Computed values

According to r2SCAN meta-GGA, marcasite-type FeSe2 has an effective hole mass parallel to a of 0.58 mₑ, a hole effective mass along [001] of 0.96 mₑ and a hole effective mass along b of 1.4 mₑ.
At the r²SCAN+rVV10 level, Rb2AgCrS4 [Fddd, No. 70] shows an effective hole mass parallel to a of 1.0 mₑ.
At the r2SCAN meta-GGA level, Rb4CuCd3F12 [I4/mmm, No. 139] shows a m* of holes parallel to the (001) plane of 2.8 mₑ and a hole effective mass along [001] of 9.3 mₑ.
According to r²SCAN+rVV10, C2H10AlB5N2O10 [Pc] has a m_h* normal to the bc plane of 32 mₑ.
According to r²SCAN+rVV10, Cs3Na2I3Cl2 [I4/mmm, No. 139] has a m* of holes parallel to the (001) plane of 1.4 mₑ.
According to r2SCAN meta-GGA, K6BaO4 [P63mc] has a m* of holes parallel to the (001) plane of 8.5 mₑ.
According to r²SCAN+U, V5Sb(PO4)6 [P1, No. 1] has an effective mass of holes at an angle of 12° to [011] of 16 mₑ and an effective mass of holes at an angle of 14° to [01−1] of 48 mₑ.
At the r²SCAN+U level, Zn2MnTa2O8 [C2/c, No. 15] shows a hole effective mass along [001] of 6.7 mₑ and a hole effective mass along b of 26 mₑ.
At the r²SCAN+rVV10 level, PaTl3Po4 [Cmmm, No. 65] shows a hole effective mass along [001] of 0.27 mₑ, an effective hole mass parallel to a of 0.45 mₑ and a hole effective mass along b of 4.1 mₑ.
According to r2SCAN meta-GGA, SrReO3 [C2/m] has a hole effective mass at 5° from the c axis of 1.6 mₑ, a hole effective mass along b of 2.4 mₑ and a hole mass 5° off the bc-plane normal of 17 mₑ.
At the r²SCAN+U+rVV10 level, K2InVBr6 [P-1] shows a valence-band hole effective mass at an angle of 9° to a of 0.26 mₑ, an effective mass of holes at an angle of 4° to [01−1] of 0.89 mₑ and an effective mass of holes at an angle of 13° to [111] of 1.4 mₑ.
According to r²SCAN+rVV10, RbPBr3 [P-1, No. 2] has a hole effective mass at 17° from the c axis of 1.6 mₑ, a valence-band hole effective mass at an angle of 8° to a of 3.9 mₑ and an effective hole mass at 2 degrees from the direction perpendicular to the a–c plane of 36 mₑ.
At the r2SCAN meta-GGA level, K3Mg2CdF9 [P-3m1, No. 164] shows a m* of holes parallel to the (001) plane of 5.8 mₑ and a hole effective mass along [001] of 25 mₑ.
At the r2SCAN meta-GGA level, K6InF12 [R-3, No. 148] shows a m* of holes parallel to the (001) plane of 22 mₑ and a hole effective mass along [001] of 38 mₑ.
At the r²SCAN+rVV10 level, C16H11NOS [Cc] shows a hole effective mass along [001] of 6.4 mₑ and a hole effective mass along b of 8.7 mₑ.
At the r²SCAN+rVV10 level, WTe2 [P-6m2] shows a m* of holes parallel to the (001) plane of 0.46 mₑ and a hole effective mass along [001] of 3.7 mₑ.